Calculated properties

Crystal	Space group	Case	Theory	Remark	Result
Li3Fe4CrO8	C2/m	-	r2SCAN+U	-	Nv at 300 K 7.1e+19 cm^-3; separation of the two highest valence bands in the VBM spin channel 1.15 eV; ΔE to VB top of opposite spin 0.25 eV
trigonal Eu2H3Cl	P-3m1, No. 164	+2.4% biaxial strain in the (0001) plane, other dimensions held	hybrid DFT (HSE06)	doubtful: the result may have an error that comes from the set-up or the analysis	strain energy per atom 3.137 meV atom⁻¹
orthorhombic YCuS2	Pnma, No. 62	yttrium monovacancy (V_Y), in the growth that favours it most	r2SCAN with HSE06 band edges	-	midgap formation energy 1.21 eV
triclinic CaAs2P(100) slab	P-1, No. 2	-	DFT (r2SCAN)	-	surface formation energy 0.42 J/m²